DFT results

r2SCAN gives the V-Os compound V2Os (space group No. 139) a total magnetic moment per atom of 0.00 μB per atom.
PET-OMat-S+D3(BJ) (machine-learned potential) predicts that a sheet of 3R-MoSe2 (space group R3m) (2 layers) has a cleavage energy of 0.57 J/m2.
r2SCAN predicts that the (10-11) surface plane of palladium telluride (Pd3Te2) (space group No. 155) has a surface energy γ of 0.55 J/m2.
r2SCAN predicts that LaB7C (space group No. 164) has a total magnetic moment per atom of 0.00 μB per atom.